formula & symmetry & method & volume of the conventional unit cell (16 atoms) [Å³] \\
\hline
MnFe5CoGe & Cm & DFT (PBEsol) & 178.0 \\